Computed values

When Ni4SiTe7 (space group P3m1) is calculated with r²SCAN, the magnetic moment is 0.00 μB per formula unit.
When Rb4ScCr2F12 (space group Cm) is calculated with r2SCAN+U, the total spin moment is 0.00 μB per formula unit.
We ran r2SCAN+rVV10 on Ca3UAs4 (space group I4/mmm) and found that its magnetic moment per formula unit is 0.00 μB.
When FeAsO4 (space group I41md) is calculated with r2SCAN+U, the net moment is 0.00 μB/formula unit.
We ran r²SCAN on CrMnRh2 (space group P4/mmm) and found that its net moment m per formula unit is 0.7 Bohr magnetons.
When Y2MnCrO6 (space group P21/c) is calculated with r²SCAN, the total spin moment is 0.00 μB/formula unit.
We ran r²SCAN on TmAgSn2Te4 (space group Cmmm) (remark: 4f moments left out) and found that its net magnetic moment is 0.00 μB/formula unit.
When Zr2Ta2GeB6 (space group P-6m2) is calculated with r²SCAN, the net magnetic moment is 0.00 μB/formula unit.
When La5Ge3N (space group P63/mcm) is calculated with r2SCAN+rVV10, the magnetic moment is 0.00 μB/formula unit.
When RuI3Br (space group P2_1/m) is calculated with r2SCAN+rVV10, the total magnetic moment is 0.00 μB/formula unit.
When InSe (space group I-42d) is calculated with r2SCAN+rVV10, the net moment m per formula unit is 0.00 Bohr magnetons.
When Zr3Re10N20 (space group Pmma) is calculated with r²SCAN, the net moment per formula unit is 0.00 μB.
When Co2AlSi2 (space group P3m1) is calculated with r²SCAN, the net magnetic moment is 0.00 μB per formula unit.
When IrSbPS4Cl3 (space group P-1) is calculated with r2SCAN+rVV10, the magnetic moment is 0.00 μB/formula unit.
We ran r²SCAN on Co5Pd3 (space group Cmmm) and found that its magnetic moment is 10.92 μB/formula unit.
When MgMnSi2O6 (space group C2/c) is calculated with r2SCAN+U, the magnetic moment is 0.00 μB/formula unit.
When Sc3TaC3O (space group R3m) is calculated with r²SCAN, the magnetic moment is 0.00 μB per formula unit.
When Sc6Al2N (space group Fm-3m) is calculated with PBEsol, the magnetic moment per formula unit is 0.00 μB.
When MnFe2F8 (space group Cmmm) is calculated with HSE06, the net moment m per formula unit is 0.00 Bohr magnetons.
We ran r²SCAN on V2Pd9Te (space group P4/mmm) and found that its magnetic moment is 0.00 μB/formula unit.
When BaTi3Sb4 (space group Fmmm) is calculated with r2SCAN+rVV10, the net moment per formula unit is 0.00 μB.
When Pd2C (space group C2/m) is calculated with r²SCAN, the total magnetic moment is 0.00 μB/formula unit.
We ran r²SCAN on SrNp4O12 (space group C2/m) and found that its total spin moment is 4.00 μB per formula unit.
We ran r2SCAN+U on HgNi2F6 (space group P-31m) and found that its magnetic moment is 0.00 μB/formula unit.